First-principles data

| compound | symmetry | system | functional | static relative permittivity |
|---|---|---|---|---|
| ordered BeSe0.75S0.25 | P-43m | -3% (111) biaxial strain, out-of-plane dimension fixed | PBE | 7.5 |